{"formula": "NZr2", "sg": "P4_2/mnm", "xc": "rev-vdW-DF2", "unit-cell volume (Z = 2) [Å³]": 96.08}